tetragonal MgCdSi2P4 (I-4), hydrogen interstitial (H_{i})
functional: HSE06
(+/−) defect level above the top of the valence band: 1.59 eV
(+/−) defect level below the bottom of the conduction band: 0.52 eV

orthorhombic Ba2ZnSb2 (Ibam), interstitial barium (Ba_{i})
functional: r2SCAN+rVV10 with HSE06 band edges
remark: further charges may be stable
(2+/+) defect level above the top of the valence band: 0.70 eV
(2+/+) defect level below the bottom of the conduction band: 0.10 eV

rhombohedral Zn3GaAlSe6 (R3), hydrogen interstitial (H_{i})
functional: r2SCAN with HSE06 band edges
(+/−) defect level above the top of the valence band: 1.59 eV
(+/−) defect level below the bottom of the conduction band: 0.99 eV

Sb4O4(SO4)(OH)2 (Pca21), N on O's site, site 4a at 0.12 0.49 0.59
functional: r2SCAN with HSE06 band edges
remark: further charges may be stable
(+/0) defect level above the top of the valence band: 0.51 eV
(+/0) defect level below the bottom of the conduction band: 4.14 eV
(0/−) defect level above the top of the valence band: 0.95 eV
(0/−) defect level below the bottom of the conduction band: 3.70 eV

monoclinic IGZO (P2/m), zinc antisite on the gallium site (Zn_{Ga}), ordered alloy
functional: PBE0
(+/0) defect level above the top of the valence band: 0.43 eV
(0/−) defect level above the top of the valence band: 1.00 eV

monoclinic Cd2P6O17 (P21/c), chlorine replacing oxygen (Cl_{O}), at (0.45, 0.64, 0.58) on a 4e lattice site
functional: HSE06
remark: By its imaginary polar vibration the perfect crystal would distort at 0 K, and these numbers are for the undistorted form
(+/−) defect level above the top of the valence band: 3.93 eV
(+/−) defect level below the bottom of the conduction band: 2.52 eV

zircon scandium vanadate, vanadium monovacancy (v_{V})
functional: r2SCAN with HSE06 band edges
remark: further charges may be stable
(−/2−) defect level above the top of the valence band: 3.06 eV
(−/2−) defect level below the bottom of the conduction band: 1.11 eV
(2−/3−) defect level above the top of the valence band: 3.10 eV
(2−/3−) defect level below the bottom of the conduction band: 1.06 eV
(3−/5−) defect level above the top of the valence band: 3.31 eV
(3−/5−) defect level below the bottom of the conduction band: 0.85 eV

beta-Si3N4 (P63/m), Al on Si's site next to O on N's site
functional: r2SCAN
remark: the host may rearrange around Al_Si–O_N(-2)
(0/2−) defect level above the top of the valence band: 4.10 eV

TaCuRb2Se4 (Fddd, orthorhombic), Dy atom occupying a Cu lattice site
functional: r2SCAN+rVV10 with HSE06 band edges
remark: 4f levels left out
(+/0) defect level above the top of the valence band: 1.21 eV
(+/0) defect level below the bottom of the conduction band: 1.70 eV
(0/−) defect level above the top of the valence band: 2.46 eV
(0/−) defect level below the bottom of the conduction band: 0.44 eV

orthorhombic NaCdAs (Pnma), interstitial cadmium (Cd_{i})
functional: r2SCAN with HSE06 band edges
remark: further charges may be stable
(2+/+) defect level above the top of the valence band: 0.23 eV
(2+/+) defect level below the bottom of the conduction band: 0.01 eV
(+/0) defect level above the top of the valence band: 0.23 eV
(+/0) defect level below the bottom of the conduction band: 0.00 eV

monoclinic Bi2MgO4 (C2/m), bismuth antisite on the magnesium site (Bi_{Mg})
functional: r2SCAN with HSE06 band edges
remark: further charges may be stable
(3+/+) defect level above the top of the valence band: 1.27 eV
(3+/+) defect level below the bottom of the conduction band: 1.96 eV
(+/3−) defect level above the top of the valence band: 3.02 eV

LaCuSe2 (P21/c), Cu vacancy
functional: r2SCAN with HSE06 band edges
(0/−) defect level above the top of the valence band: 0.02 eV
(0/−) defect level below the bottom of the conduction band: 1.71 eV

orthorhombic WMoSe4 (Cmm2), molybdenum monovacancy (V_{Mo})
functional: HSE06
remark: further charges may be stable
(0/−) defect level above the top of the valence band: 0.50 eV
(0/−) defect level below the bottom of the conduction band: 1.00 eV
(−/2−) defect level above the top of the valence band: 0.95 eV
(−/2−) defect level below the bottom of the conduction band: 0.54 eV
(2−/3−) defect level above the top of the valence band: 1.41 eV
(2−/3−) defect level below the bottom of the conduction band: 0.09 eV

rhombohedral GST124 (R3m), nitrogen replacing tellurium (N_{Te}), on the 3a site, fractional coordinates 0, 0, 0.44
functional: r2SCAN+rVV10 with HSE06 band edges
(0/−) defect level above the top of the valence band: 0.00 eV
(0/−) defect level below the bottom of the conduction band: 0.40 eV

tetragonal germania, nitrogen–silicon complex (N_{O}–Si_{Ge})
functional: r2SCAN
(0/−) defect level above the top of the valence band: 1.60 eV

4H-SiC (P63mc), Si on C's site
functional: HSE06
(+/0) defect level above the top of the valence band: 0.30 eV
(+/0) defect level below the bottom of the conduction band: 2.84 eV

SrLaMgTaO6 (Pc), N on O's site, site 2a at 0.5 0.03 0.71
functional: HSE06
remark: further charges may be stable
(3+/2+) defect level above the top of the valence band: 1.26 eV
(3+/2+) defect level below the bottom of the conduction band: 4.54 eV
(2+/0) defect level above the top of the valence band: 1.82 eV
(2+/0) defect level below the bottom of the conduction band: 3.98 eV
(0/−) defect level above the top of the valence band: 2.02 eV
(0/−) defect level below the bottom of the conduction band: 3.78 eV

KNb3O8 (Cmcm), N on O's site, site 4c at 0 0.28 0.25
functional: HSE06
(+/0) defect level above the top of the valence band: 1.01 eV
(+/0) defect level below the bottom of the conduction band: 3.12 eV
(0/−) defect level above the top of the valence band: 1.45 eV
(0/−) defect level below the bottom of the conduction band: 2.67 eV

hafnon (hafnium orthosilicate), vacancy–hydrogen complex (V_{Hf}–H_{i})
functional: PBE0
(−/3−) defect level above the top of the valence band: 2.28 eV

monoclinic Rb2NaAl6F21 (C2), oxygen replacing fluorine (O_{F}), 4c (0.03, 0.65, 0.29)
functional: HSE06
remark: By its imaginary polar vibration the perfect crystal would distort at 0 K, and these numbers are for the undistorted form
(+/0) defect level above the top of the valence band: 1.54 eV
(+/0) defect level below the bottom of the conduction band: 8.02 eV
(0/−) defect level above the top of the valence band: 4.31 eV
(0/−) defect level below the bottom of the conduction band: 5.26 eV

Ba2YAlSe5 (P-1), Cr on Y's site
functional: HSE06
(0/−) defect level above the top of the valence band: 1.46 eV
(0/−) defect level below the bottom of the conduction band: 1.07 eV

m-hafnia, silicon replacing hafnium (Si_{Hf})
functional: HSE06
(2+/0) defect level above the top of the valence band: 1.13 eV
(2+/0) defect level below the bottom of the conduction band: 4.59 eV
(0/−) defect level above the top of the valence band: 4.52 eV
(0/−) defect level below the bottom of the conduction band: 1.20 eV

olivine-type Mg2SiS4 (Pnma), silicon antisite on the magnesium site (Si_{Mg}), on the 4a site, fractional coordinates 0, 0, 0
functional: HSE06
(2+/+) defect level above the top of the valence band: 1.68 eV
(2+/+) defect level below the bottom of the conduction band: 2.35 eV
(+/0) defect level above the top of the valence band: 1.85 eV
(+/0) defect level below the bottom of the conduction band: 2.17 eV

ferroelectric lithium tantalate (R3c), molybdenum replacing lithium (Mo_{Li})
functional: HSE06
remark: further charges may be stable
(5+/4+) defect level above the top of the valence band: 2.31 eV
(5+/4+) defect level below the bottom of the conduction band: 3.10 eV
(4+/3+) defect level above the top of the valence band: 2.70 eV
(4+/3+) defect level below the bottom of the conduction band: 2.71 eV
(3+/2+) defect level above the top of the valence band: 3.07 eV
(3+/2+) defect level below the bottom of the conduction band: 2.34 eV